First-principles data

Q: What does r²SCAN give for intermetallic MgPd4In (Cmmm)?
A: The volume of the unit cell (12 atoms) is 190.9 Å³.

Q: What does r²SCAN give for SnSi3O8 (Fmm2)?
A: The volume of the unit cell is 954.9 Å³, the number of atoms in the cell is 48 and the volume per atom is 19.89 Å³.

Q: What does PET-OMat-S (machine-learned potential) give for strontium manganese cobalt phosphide (SrMnCoP2) (I-4m2)?
A: The volume of the unit cell is 168.5 Å³, the number of atoms in the cell is 10 and the volume per atom is 16.85 Å³.

Task: estimate the PET-OMat-S (machine-learned potential) result for intermetallic Fe4Co (R-3m).
Answer: volume of the unit cell (hexagonal axes, Z = 3) 155.4 Å³ and volume per atom 10.36 Å³